Calculated properties

DFT (PBEsol) gives HgKPRb (space group P6_3mc, no. 186) a unit-cell volume (Z = 2) of 242.4 Å³.
DFT (r2SCAN) gives AlCu2Zn6 (space group C2/m, no. 12) a unit cell volume (18 atoms) of 243.9 Å³ and a volume per atom of 13.55 Å³.
r2SCAN+rVV10 gives AgO6TaW (space group R3, no. 146) a cell volume V (hexagonal axes) of 343.7 Å³ and a number of atoms in the cell of 27.
DFT (r2SCAN) predicts that AuScSn (space group P6_3mc, no. 186) has a volume of the unit cell (Z = 2) of 128.8 Å³.
r2SCAN+rVV10 gives HgMn3S2Te2 (space group R3m) (remark: not the ground state) a cell volume V (hexagonal axes, Z = 3) of 653.4 Å³.
optB88-vdW predicts that Cl6In2NaY (space group R3, no. 146) has a unit-cell volume (hexagonal axes) of 845.1 Å³ and a number of atoms in the cell of 30.
DFT (r2SCAN) gives SrBi2O6 (space group P-31m) a volume of the conventional unit cell (9 atoms) of 144.4 Å³ and a volume per atom of 16.04 Å³.
PET-MAD-S 1.6 (machine-learned potential) predicts that Ge2SSe (space group R-3m) has a unit cell volume (hexagonal axes) of 253.8 Å³ and a number of formula units Z of 3.
DFT (PBE) gives FeNiPdRh (space group Pmmm, no. 47) a unit cell volume (Z = 1) of 53.05 Å³.
PET-OMat-S (machine-learned potential) gives CrHf2N4Nb (space group I-4m2, no. 119) a unit cell volume of 175.4 Å³, a number of formula units Z of 2 and a volume per atom of 10.96 Å³.
PET-MAD-S 1.6 (machine-learned potential) predicts that Ru2SSb2Te (space group P2_1, no. 4) has a cell volume of 246.3 Å³ and a number of atoms in the cell of 12.
DFT (r2SCAN) gives N2Ti5V3 (space group I4/mmm, no. 139) a volume of the unit cell (20 atoms) of 269.3 Å³ and a volume per atom of 13.47 Å³.